{"compound": "CuGaAl2", "space_group": "Cmcm", "method": "r2SCAN meta-GGA", "ε″ (interband, 3 eV)": 12, "ε″ (interband, 5 eV)": 3.9}
{"compound": "Sr3Al2O6", "space_group": "I4/mmm", "system": "electrons", "method": "r2SCAN with spin–orbit coupling", "maximum S²σ/τ at room temperature for abs(S) ≥ 100 μV/K [×10¹⁰ W/(m K² s)]": 6.9}